First-principles data

TiGeMoS4 [P3m1, #156] by r2SCAN+rVV10 => total spin moment 0.00 μB per formula unit